| formula | space group | theory | result |
|---|---|---|---|
| AgSr4Ba3 | No. 123 | DFT-r2SCAN | mean Bader charge on barium atoms 0.29 e; mean Bader charge on strontium atoms 0.21 e; mean Bader charge on silver atoms -1.70 e |
| IrRuCaSi2 | No. 119 | DFT-r2SCAN | mean Bader charge on calcium atoms 1.42 e; mean Bader charge on ruthenium atoms -0.91 e; mean Bader charge on iridium atoms -1.78 e; mean Bader charge on silicon atoms 0.64 e |